{"formula": "Ni(001) on BN(0001) (layered boron nitride structure)", "xc": "r2SCAN+rVV10 with HSE06 band edges", "n-type barrier height [eV]": 2.76}
{"formula": "Ti2O(01-11) on AlGaN2(010) [wurtzite (10-10)]", "xc": "r2SCAN+rVV10 with HSE06 band edges", "remark": "this method failed a lab check: a barrier's change between two metals on one substrate", "n-type barrier height [eV]": 1.62, "p-type barrier height [eV]": 2.77}
{"formula": "MnBi(10-10) on ZnTe(110)", "xc": "r2SCAN+rVV10 with HSE06 band edges", "remark": "this method failed a lab check: a barrier's change between two metals on one substrate", "n-type barrier height [eV]": 1.12, "p-type barrier height [eV]": 0.92}
{"formula": "BAs(001) with a VPd3 overlayer", "xc": "r2SCAN with HSE06 band edges", "remark": "this method failed its lab check", "n-type barrier height [eV]": 1.43, "p-type barrier height [eV]": 0.33}
{"formula": "Pnma Cr3C2(101) on Pnma LaAsTe(101)", "xc": "r2SCAN+rVV10 with HSE06 band edges", "remark": "this method failed a lab check: a barrier's change between two metals on one substrate", "n-type barrier height [eV]": 0.13}
{"formula": "Mo(111) on Ba2Bi2O5(10-1)", "xc": "r2SCAN+rVV10 with HSE06 band edges", "remark": "this method failed a lab check: a barrier's change between two metals on one substrate", "n-type barrier height [eV]": -0.04, "p-type barrier height [eV]": 2.76}
{"formula": "monolayer Sb2Te3 on TiN(110)", "xc": "r2SCAN+rVV10 with HSE06 band edges", "remark": "the sheet didn't stay whole; this method failed a lab check: a barrier's change between two contacts, against spectra", "n-type barrier height [eV]": -0.387, "p-type barrier height [eV]": 1.12}
{"formula": "MoNi3 on Cd2SeTe(110)", "xc": "r2SCAN with HSE06 band edges", "remark": "this method failed its lab check", "n-type barrier height [eV]": -0.22, "p-type barrier height [eV]": 1.32}